{"formula": "MgCdSe2", "sg": "Cm", "xc": "r²SCAN and r²SCAN+rVV10", "max. EO coefficient rij [pm/V]": 2.07, "largest product of the cubed refractive index and the Pockels coefficient [pm/V]": 24.6, "max. EO figure of merit n³r/εr (εr parallel to the field) [pm/V]": 2.97}
{"formula": "BaTi2O5", "sg": "C2", "xc": "r²SCAN", "max. EO coefficient rij [pm/V]": 13.3, "largest product of the cubed refractive index and the Pockels coefficient [pm/V]": 143, "max. EO figure of merit n³r/εr (εr parallel to the field) [pm/V]": 3.98}
{"formula": "Zn₂NCl", "sg": "Pna2₁", "xc": "r²SCAN", "max. EO coefficient rij [pm/V]": 11.1, "largest product of the cubed refractive index and the Pockels coefficient [pm/V]": 96.2, "max. EO figure of merit n³r/εr (εr parallel to the field) [pm/V]": 3.23}
{"formula": "Ba6Nb2O11", "sg": "P1", "xc": "r²SCAN", "max. EO coefficient rij [pm/V]": 1.49, "largest product of the cubed refractive index and the Pockels coefficient [pm/V]": 12.2, "max. EO figure of merit n³r/εr (εr parallel to the field) [pm/V]": 0.49}
{"formula": "PbB₅O₇F₃", "sg": "Cmc2₁", "xc": "r²SCAN", "max. EO coefficient rij [pm/V]": 2.46, "largest product of the cubed refractive index and the Pockels coefficient [pm/V]": 11.4, "max. EO figure of merit n³r/εr (εr parallel to the field) [pm/V]": 1.33}
{"formula": "HfP₂S₆", "sg": "Fdd2", "xc": "r²SCAN and r²SCAN+rVV10", "max. EO coefficient rij [pm/V]": 4.35, "largest product of the cubed refractive index and the Pockels coefficient [pm/V]": 48.5, "max. EO figure of merit n³r/εr (εr parallel to the field) [pm/V]": 5.94}
{"formula": "LaYS₂F₂", "sg": "P4mm", "xc": "r²SCAN", "max. EO coefficient rij [pm/V]": 0.71, "largest product of the cubed refractive index and the Pockels coefficient [pm/V]": 6.73, "max. EO figure of merit n³r/εr (εr parallel to the field) [pm/V]": 0.43}
{"formula": "4H-lead(II) iodide", "sg": "P6₃mc", "xc": "r²SCAN and r²SCAN+rVV10", "max. EO coefficient rij [pm/V]": 0.73, "largest product of the cubed refractive index and the Pockels coefficient [pm/V]": 8.85, "max. EO figure of merit n³r/εr (εr parallel to the field) [pm/V]": 0.96}
{"formula": "AlAsO4", "sg": "P3121", "xc": "r²SCAN", "max. EO coefficient rij [pm/V]": 0.66, "largest product of the cubed refractive index and the Pockels coefficient [pm/V]": 2.71, "max. EO figure of merit n³r/εr (εr parallel to the field) [pm/V]": 0.55}